## RuOsB2 [P-6m2], element: Ru
PBEsol, harmonic results
top-to-bottom frequency ratio of the lowest-lying gap in the PBEsol phonon spectrum (1 when there is no gap): 1.63
PBEsol zero-point energy: 73.0 meV per atom
harmonic lattice entropy at 298 K from PBEsol phonons: 67.6 J/(mol K)
PBEsol ruthenium phonon band center: 244 cm-1
mean force constant of Ru (PBEsol): 392 N/m
single-axis r.m.s. vibration amplitude of ruthenium at 0 K calculated with the PBEsol functional: 0.0276 Å

## BaPb3Cl8 [Pm-3m]
PBEsol, harmonic results
top-to-bottom frequency ratio of the lowest-lying gap in the PBEsol phonon spectrum (1 when there is no gap): 1
PBEsol zero-point energy: 20.6 meV per atom
harmonic lattice entropy at 298 K from PBEsol phonons: 535 J/(mol K)
harmonic Cv(298 K) from PBEsol: 290 J/(mol K)

## ThPtGe [P63mc, No. 186]
PBEsol, harmonic results
top-to-bottom frequency ratio of the lowest-lying gap in the PBEsol phonon spectrum (1 when there is no gap): 1.42
PBEsol zero-point energy: 21.9 meV per atom
harmonic lattice entropy at 298 K from PBEsol phonons: 128.7 J/(mol K)
harmonic Cv(298 K) from PBEsol: 72.3 J/(mol K)

## LuAuAl [P-62m, No. 189], element: Au
PBEsol, harmonic results
top-to-bottom frequency ratio of the lowest-lying gap in the PBEsol phonon spectrum (1 when there is no gap): 1.65
PBEsol zero-point energy: 26.5 meV per atom
harmonic lattice entropy at 298 K from PBEsol phonons: 115.8 J/(mol K)
PBEsol gold phonon band center: 92 cm-1
mean force constant of Au (PBEsol): 112 N/m
single-axis r.m.s. vibration amplitude of gold at 0 K calculated with the PBEsol functional: 0.0324 Å

## La2Be2O5 [C2/c]
PBEsol, harmonic results
top-to-bottom frequency ratio of the lowest-lying gap in the PBEsol phonon spectrum (1 when there is no gap): 1
PBEsol zero-point energy: 74.8 meV per atom
harmonic lattice entropy at 298 K from PBEsol phonons: 168.3 J/(mol K)

## Ba2YInSe5 [Cmc21, No. 36]
PBEsol, harmonic results
top-to-bottom frequency ratio of the lowest-lying gap in the PBEsol phonon spectrum (1 when there is no gap): 1.06
PBEsol zero-point energy: 21.8 meV per atom
harmonic lattice entropy at 298 K from PBEsol phonons: 380.7 J/(mol K)

## ZrRhSb [F-43m, No. 216], element: Sb
PBEsol, harmonic results
top-to-bottom frequency ratio of the lowest-lying gap in the PBEsol phonon spectrum (1 when there is no gap): 1
PBEsol zero-point energy: 31.1 meV per atom
harmonic lattice entropy at 298 K from PBEsol phonons: 96.9 J/(mol K)
PBEsol antimony phonon band center: 151 cm-1
mean force constant of Sb (PBEsol): 179 N/m
single-axis r.m.s. vibration amplitude of antimony at 0 K calculated with the PBEsol functional: 0.0322 Å

## B1 zirconium monocarbide (ZrC)
PBEsol, harmonic results
top-to-bottom frequency ratio of the lowest-lying gap in the PBEsol phonon spectrum (1 when there is no gap): 1.34
PBEsol zero-point energy: 70.3 meV per atom
harmonic lattice entropy at 298 K from PBEsol phonons: 33.0 J/(mol K)
harmonic Cv(298 K) from PBEsol: 37.4 J/(mol K)
lab value: standard entropy = 7.96 cal/(mol K) (single crystal, 298.15 K), heat capacity = 37.9 J/(mol K) (298 K)

## ThIrSi3 [I4mm, No. 107], element: Ir
PBEsol, harmonic results
top-to-bottom frequency ratio of the lowest-lying gap in the PBEsol phonon spectrum (1 when there is no gap): 1.2
PBEsol zero-point energy: 41.1 meV per atom
harmonic lattice entropy at 298 K from PBEsol phonons: 147.0 J/(mol K)
PBEsol iridium phonon band center: 135 cm-1
mean force constant of Ir (PBEsol): 275 N/m
single-axis r.m.s. vibration amplitude of iridium at 0 K calculated with the PBEsol functional: 0.0282 Å

## Li8Cu2O5 [I4/m, No. 87]
PBEsol, harmonic results
top-to-bottom frequency ratio of the lowest-lying gap in the PBEsol phonon spectrum (1 when there is no gap): 1
PBEsol zero-point energy: 69.2 meV per atom
harmonic lattice entropy at 298 K from PBEsol phonons: 243 J/(mol K)
harmonic Cv(298 K) from PBEsol: 284 J/(mol K)

## YAgSe2 [P3m1, No. 156], element: Ag
PBEsol, harmonic results
top-to-bottom frequency ratio of the lowest-lying gap in the PBEsol phonon spectrum (1 when there is no gap): 1
PBEsol zero-point energy: 22.7 meV per atom
harmonic lattice entropy at 298 K from PBEsol phonons: 167.6 J/(mol K)
harmonic Cv(298 K) from PBEsol: 96.4 J/(mol K)
PBEsol silver phonon band center: 78 cm-1
single-axis r.m.s. vibration amplitude of silver at 298 K calculated with the PBEsol functional: 0.147 Å

## Rh2Pt [Pnma, No. 62], element: Pt
PBEsol, harmonic results
top-to-bottom frequency ratio of the lowest-lying gap in the PBEsol phonon spectrum (1 when there is no gap): 1
PBEsol zero-point energy: 30.0 meV per atom
harmonic lattice entropy at 298 K from PBEsol phonons: 99.0 J/(mol K)
PBEsol platinum phonon band center: 134 cm-1
mean force constant of Pt (PBEsol): 227 N/m
single-axis r.m.s. vibration amplitude of platinum at 0 K calculated with the PBEsol functional: 0.0267 Å

## Li2Be2O3 [C2/m]
PBEsol, harmonic results
top-to-bottom frequency ratio of the lowest-lying gap in the PBEsol phonon spectrum (1 when there is no gap): 1
PBEsol zero-point energy: 95.0 meV per atom
harmonic lattice entropy at 298 K from PBEsol phonons: 77.7 J/(mol K)
harmonic Cv(298 K) from PBEsol: 108.5 J/(mol K)

## TlBa2PaO6 [P21/c, No. 14]
PBEsol, harmonic results
top-to-bottom frequency ratio of the lowest-lying gap in the PBEsol phonon spectrum (1 when there is no gap): 1.09
PBEsol zero-point energy: 43.4 meV per atom
harmonic lattice entropy at 298 K from PBEsol phonons: 298 J/(mol K)
harmonic Cv(298 K) from PBEsol: 218 J/(mol K)

## CaPrCo2O6 [R32, No. 155]
PBEsol, harmonic results
top-to-bottom frequency ratio of the lowest-lying gap in the PBEsol phonon spectrum (1 when there is no gap): 1
PBEsol zero-point energy: 56.3 meV per atom
harmonic lattice entropy at 298 K from PBEsol phonons: 221 J/(mol K)

## LaRu2P2 [I4/mmm, No. 139]
PBEsol, harmonic results
top-to-bottom frequency ratio of the lowest-lying gap in the PBEsol phonon spectrum (1 when there is no gap): 1.28
PBEsol zero-point energy: 41.2 meV per atom
harmonic lattice entropy at 298 K from PBEsol phonons: 146.5 J/(mol K)
harmonic Cv(298 K) from PBEsol: 111.0 J/(mol K)

## TaBe2B2 [I4/mmm]
PBEsol, harmonic results
top-to-bottom frequency ratio of the lowest-lying gap in the PBEsol phonon spectrum (1 when there is no gap): 2.03
PBEsol zero-point energy: 89.2 meV per atom
harmonic lattice entropy at 298 K from PBEsol phonons: 63.5 J/(mol K)
harmonic Cv(298 K) from PBEsol: 80.0 J/(mol K)

## LiAgB2S5 [C2221, No. 20], element: Li
PBEsol, harmonic results
top-to-bottom frequency ratio of the lowest-lying gap in the PBEsol phonon spectrum (1 when there is no gap): 1.09
PBEsol zero-point energy: 59.4 meV per atom
harmonic lattice entropy at 298 K from PBEsol phonons: 243.9 J/(mol K)
harmonic Cv(298 K) from PBEsol: 178.2 J/(mol K)
PBEsol lithium phonon band center: 243 cm-1
single-axis r.m.s. vibration amplitude of lithium at 298 K calculated with the PBEsol functional: 0.190 Å

## MoO(P2O7) [P1, No. 1]
PBEsol, harmonic results
top-to-bottom frequency ratio of the lowest-lying gap in the PBEsol phonon spectrum (1 when there is no gap): 1.06
PBEsol zero-point energy: 92.8 meV per atom
harmonic lattice entropy at 298 K from PBEsol phonons: 183 J/(mol K)

## ScNi2H6 [P6/mmm, No. 191]
PBEsol, harmonic results
top-to-bottom frequency ratio of the lowest-lying gap in the PBEsol phonon spectrum (1 when there is no gap): 1.13
PBEsol zero-point energy: 150.2 meV per atom
harmonic lattice entropy at 298 K from PBEsol phonons: 108.9 J/(mol K)
harmonic Cv(298 K) from PBEsol: 99.0 J/(mol K)

## Sr2Ti2O5 [P4/mmm, No. 123]
PBEsol, harmonic results
top-to-bottom frequency ratio of the lowest-lying gap in the PBEsol phonon spectrum (1 when there is no gap): 1
PBEsol zero-point energy: 55.8 meV per atom
harmonic lattice entropy at 298 K from PBEsol phonons: 206.1 J/(mol K)

## delta-lithium metaaluminate (LiAlO2)
PBEsol, harmonic results
top-to-bottom frequency ratio of the lowest-lying gap in the PBEsol phonon spectrum (1 when there is no gap): 1
PBEsol zero-point energy: 84.8 meV per atom
harmonic lattice entropy at 298 K from PBEsol phonons: 47.6 J/(mol K)
lab value: LiAlO2 (phase not stated): standard entropy = 53.3 J/(mol K) (298 K)

## ordered CsMg0.5Zn0.5Cl3 [Fm-3m, No. 225]
PBEsol, harmonic results
top-to-bottom frequency ratio of the lowest-lying gap in the PBEsol phonon spectrum (1 when there is no gap): 1
PBEsol zero-point energy: 23.7 meV per atom
harmonic lattice entropy at 298 K from PBEsol phonons: 203.5 J/(mol K)
harmonic Cv(298 K) from PBEsol: 120.0 J/(mol K)
octahedral tilt frequency ω_tilt (PBEsol, negative if imaginary): 70 cm-1

## Cu2MgS2 [P-3m1]
PBEsol, harmonic results
top-to-bottom frequency ratio of the lowest-lying gap in the PBEsol phonon spectrum (1 when there is no gap): 1
PBEsol zero-point energy: 33.3 meV per atom
harmonic lattice entropy at 298 K from PBEsol phonons: 164.0 J/(mol K)

## thorium tetraboride (ThB4) [P4/mbm, No. 127]
PBEsol, harmonic results
top-to-bottom frequency ratio of the lowest-lying gap in the PBEsol phonon spectrum (1 when there is no gap): 1.98
PBEsol zero-point energy: 97.9 meV per atom
harmonic lattice entropy at 298 K from PBEsol phonons: 66.0 J/(mol K)
harmonic Cv(298 K) from PBEsol: 75.0 J/(mol K)

## LiBO2 [P21/c]
PBEsol, harmonic results
top-to-bottom frequency ratio of the lowest-lying gap in the PBEsol phonon spectrum (1 when there is no gap): 1.07
PBEsol zero-point energy: 108.4 meV per atom
harmonic lattice entropy at 298 K from PBEsol phonons: 52.4 J/(mol K)
harmonic Cv(298 K) from PBEsol: 58.8 J/(mol K)
lab value: standard entropy = 51.5 J/(mol K) (298.15 K), heat capacity = 59.8 J/(mol K) (298.15 K)

## PaAg2 [R-3m], element: Pa
PBEsol, harmonic results
top-to-bottom frequency ratio of the lowest-lying gap in the PBEsol phonon spectrum (1 when there is no gap): 1
PBEsol zero-point energy: 18.3 meV per atom
harmonic lattice entropy at 298 K from PBEsol phonons: 136.2 J/(mol K)
harmonic Cv(298 K) from PBEsol: 73.2 J/(mol K)
PBEsol protactinium phonon band center: 96 cm-1
single-axis r.m.s. vibration amplitude of protactinium at 298 K calculated with the PBEsol functional: 0.079 Å

## BaCdTi2O6 [R3]
PBEsol, harmonic results
top-to-bottom frequency ratio of the lowest-lying gap in the PBEsol phonon spectrum (1 when there is no gap): 1.06
PBEsol zero-point energy: 58.6 meV per atom
harmonic lattice entropy at 298 K from PBEsol phonons: 219 J/(mol K)

## LiNbSi2 [I4/mmm]
PBEsol, harmonic results
top-to-bottom frequency ratio of the lowest-lying gap in the PBEsol phonon spectrum (1 when there is no gap): 1.3
PBEsol zero-point energy: 54.5 meV per atom
harmonic lattice entropy at 298 K from PBEsol phonons: 83.2 J/(mol K)

## Li3AgTe2 [P-4m2], element: Ag
PBEsol, harmonic results
top-to-bottom frequency ratio of the lowest-lying gap in the PBEsol phonon spectrum (1 when there is no gap): 1.76
PBEsol zero-point energy: 33.2 meV per atom
harmonic lattice entropy at 298 K from PBEsol phonons: 213.6 J/(mol K)
harmonic Cv(298 K) from PBEsol: 138.0 J/(mol K)
PBEsol silver phonon band center: 71 cm-1
single-axis r.m.s. vibration amplitude of silver at 298 K calculated with the PBEsol functional: 0.158 Å

## Ca3La2N3 [I4/mmm]
PBEsol, harmonic results
top-to-bottom frequency ratio of the lowest-lying gap in the PBEsol phonon spectrum (1 when there is no gap): 1
PBEsol zero-point energy: 37.9 meV per atom
harmonic lattice entropy at 298 K from PBEsol phonons: 240.8 J/(mol K)
harmonic Cv(298 K) from PBEsol: 181.6 J/(mol K)

## SnRuSe [Pmn21], element: Sn
PBEsol, harmonic results
top-to-bottom frequency ratio of the lowest-lying gap in the PBEsol phonon spectrum (1 when there is no gap): 1
PBEsol zero-point energy: 32.9 meV per atom
harmonic lattice entropy at 298 K from PBEsol phonons: 95.1 J/(mol K)
PBEsol tin phonon band center: 140 cm-1
mean force constant of Sn (PBEsol): 156 N/m
single-axis r.m.s. vibration amplitude of tin at 0 K calculated with the PBEsol functional: 0.0344 Å